DFT results

crystal  space group  theory  result
Fe2Ni5  Immm  EAM (force field)  cell volume 155.6 Å³; number of formula units Z 2; volume per atom 11.11 Å³
Nb2BO  R-3m  MACE-MPA-0 (machine-learned potential)  cell volume (hexagonal axes, 12 atoms) 141.4 Å³
MgZnO2  Pc  rigid-ion Morse (force field)  cell volume 189.5 Å³; number of formula units Z 4
open-framework Si (Si24)  -  r2SCAN  cell volume 520.8 Å³; number of atoms in the cell 24
GeTe2  P42/mnm  SOGGA11  cell volume (6 atoms) 173.6 Å³; volume per atom 28.93 Å³
LiI  P63/mmc  PET-OMAD-S (machine-learned potential)  cell volume (Z = 2) 102.0 Å³
Cu3Cd6In3Sn2S14  P1  r²SCAN+rVV10  cell volume 1314 Å³; number of formula units Z 2
ZnHg4SeTe4  Imm2  PET-OMat-S (machine-learned potential)  cell volume 682.8 Å³; number of formula units Z 2; volume per atom 34.14 Å³
Fe4(SeO3)3(SeO4)3  P-1  r²SCAN+U  cell volume 1024 Å³; number of formula units Z 2; volume per atom 16.52 Å³
Mg2YZn3  P4/mmm  PBEsol  cell volume (Z = 1) 111.6 Å³
CaAl2Si2-type BaMg2As2  -  r²SCAN+rVV10  cell volume (5 atoms) 133.7 Å³
BaSnS2  Pmn21  r²SCAN+rVV10  cell volume (Z = 2) 227.7 Å³
Cs2LiInCl6  P4/mmm  PBEsol  cell volume 280.1 Å³; number of formula units Z 1
Li2FeO3  C2/m  r²SCAN+U  cell volume (Z = 4) 201.4 Å³
ordered HfGe0.5Si0.5O4  I-4  SevenNet-0 (machine-learned potential)  cell volume 244.5 Å³; number of atoms in the cell 24
AgAu4Ga2  C2/m  r2SCAN  cell volume (14 atoms) 251.7 Å³
GaS  R-3m  PET-MAD-S 1.6+D3(BJ) (machine-learned potential)  cell volume (hexagonal axes, 12 atoms) 256.5 Å³
ZrPdGe2  P4/nmm  HSE06  cell volume (8 atoms) 137.4 Å³
Y2Pd6In  P-3m1  PBEsol  cell volume (Z = 1) 164.9 Å³
NbMn3Ir5  R3  r2SCAN  cell volume (hexagonal axes) 390.1 Å³; number of formula units Z 3
BaRh2Zn  R3m  r2SCAN  cell volume (hexagonal axes, Z = 3) 278.8 Å³; volume per atom 23.23 Å³
Ca2Au4Zn3Ga  P-4m2  MACE-MPA-0 (machine-learned potential)  cell volume (Z = 1) 207.6 Å³
MgAg4Ga2  I4/mmm  r2SCAN  cell volume (14 atoms) 249.2 Å³
PbHgSSe  Pmm2  PET-MAD-S 1.6 (machine-learned potential)  cell volume 109.9 Å³; number of atoms in the cell 4